Calculated properties

crystal, symmetry, system, lab value, functional, remark, result
HfTiGe, P4/nmm, -, -, rMS-RPBEl, doubtful: it includes the strain energy of another functional's geometry, formation energy -0.71 eV/atom
Y3Mg3AuZn2, P-62m, -, -, r2SCAN meta-GGA, "metallic, and in good metals electrons carry most of the heat", bulk over shear modulus 2.07; longitudinal sound speed 4.40 km/s; transverse sound speed 2.39 km/s; mean sound speed 2.67 km/s; Debye temperature 280 K; minimum lattice thermal conductivity 0.64 W/(m K)
CaBi2ZrO6, R3, at 4.5 GPa, -, r²SCAN+D3(BJ), -, lowest optical phonon at the zone centre (negative if imaginary) 83.58 cm⁻¹; mean electronic relative permittivity 5.355; long-wavelength refractive index (mean over directions) 2.314; birefringence (extraordinary less ordinary index) -0.079
K5CrO4F2, Amm2, -, -, HSE06 hybrid DFT, -, sizes of the largest moments within atomic spheres (Cr) 0.78 μB
CsAgO, I4/mmm, O vacancy, -, r²SCAN+rVV10 with HSE06 band edges, further charges may be stable, unpaired electrons (charge +1) 1; unpaired electrons (charge 0) 0.00
NaSi2N3, Cmc21, -, -, "r²SCAN+rVV10 with the gap of HSE06, with independent particles", -, highest principal long-wave refractive index 1.96; energy of the single oscillator that stands for its dispersion 10.3 eV
Sc2Cu17, P63/mmc, -, -, "r²SCAN, Reuss's bound at 300 K", -, Reuss bulk modulus at 300 K by r2SCAN 131.5 GPa
amorphous Zr26.6Zn4.5Nb1.7Te1.7O65.5, -, -, -, r²SCAN+rVV10, a learned potential made the glass, harmonic heat capacity (100 K) 0.185 J/(g K); harmonic heat capacity (150 K) 0.285 J/(g K); harmonic heat capacity (200 K) 0.363 J/(g K); harmonic heat capacity (250 K) 0.419 J/(g K); harmonic heat capacity (300 K) 0.460 J/(g K); harmonic heat capacity (400 K) 0.511 J/(g K)
fcc strontium, -, -, Debye temperature 140 K (approximate value), B3LYP, -, Debye temperature 95.7 K
half-Heusler MnCoSb, -, -, -, r2SCAN meta-GGA, -, bulk modulus 103 GPa
AgCu3Mn4O12, Im-3, -, -, r²SCAN+U, -, field gradient Vzz (Ag) 0.00 ×10²¹ V/m²; field gradient Vzz (Cu) -9.50 ×10²¹ V/m²; field gradient's asymmetry (Cu) 0.12; quadrupole coupling size (Cu) 50.5 MHz; highest NQR line (Cu) 25.3 MHz; field gradient Vzz (Mn) -0.21 ×10²¹ V/m²
CuZn2Au3Si2Te8, P2, -, -, strained cells' stresses (r²SCAN), -, "longitudinal modulus, as AMSET was given it 15 GPa"
Ag2CdSiTe4, I-42m, "neutral vacancy on the Ag sublattice, Ag-rich", -, r²SCAN+rVV10, -, unrelaxed formation energy 0.71 eV
HgBeZn2S2Se2, P2, +4.5% shear strain between [001] and [010], -, GW (G0W0@HSE06), -, theoretical band gap 2.42 eV
C10H17N3O5, P-1, -, -, r²SCAN+rVV10, -, volume 8.3 Å³/atom
NiAuSn, I4/mmm, -1.5% uniaxial strain along [100], -, SCAN+rVV10, -, density of states within about 0.2 eV of the Fermi level 0.653 states/eV per atom